Simulation summary

As$_{2}$SeTe$_{3}$Y$_{6}$ in C2/m | r²SCAN+rVV10 | number of 4d electrons per yttrium atom in filled states 2.1 | number of 4s electrons per arsenic atom in filled states 1.5 | occupied As 4s band center relative to the Fermi level -11.55 eV | number of 4p electrons per arsenic atom in filled states 3.9 | occupied As 4p band center relative to the Fermi level -3.48 eV | number of 5s electrons per tellurium atom in filled states 1.6
K2CaSi4 in Pmmn | HSE06 | heat of formation -0.12 eV/atom
GeMg$_{3}$S$_{2}$Se$_{2}$ in Cmmm | r2SCAN | heat of formation -1.16 eV/atom
CaGa$_{2}$O$_{6}$Si in C2/c | r2SCAN | electron effective mass 0.44 m0
a-Al-Ta-Si-O (cation ratio Al:Ta:Si = 67:26:7) | r2SCAN (remark: a learned potential made the glass) | formation energy -3.049 eV/atom
Sr3Ga3Ge2NbO14 in P321 | r2SCAN | compression modulus 101 GPa
Ag6CdHg2Sn3S6Se6 in P1 | HSE06 | V/N 26.6 A^3/atom
BaAuAl2 in R-3m | r2SCAN | spin contribution to the total magnetic moment with SOC 0.85 μB per formula unit
SnSi7 in I-42m, -2% biaxial strain in the (001) plane | PBEsol (remark: doubtful: the gap is so narrow that the bands may be crossed or inverted) | calculated min. direct gap 0.553 eV
Mg$_{2}$PdSc$_{2}$ in I4/mmm, point defect Pd$_{Sc}$[0], simulation box of 25 atoms | r2SCAN (remark: doubtful: the average over energy may be far from the value at the Fermi level itself, and can even change the other way) | DOS near E$_{F}$ (about ±0.4 eV) 0.609 states/eV per atom
Ca2Ga7Ge in P-4m2 | r2SCAN | total magnetic moment per atom 0.00 μB per atom
La$_{6}$O$_{12}$Pu in R$\bar{3}$ | r2SCAN | Pu spin moment magnitude (with SOC) 1.90 μ_B | spin contribution to the total magnetic moment with SOC 1.87 μB per formula unit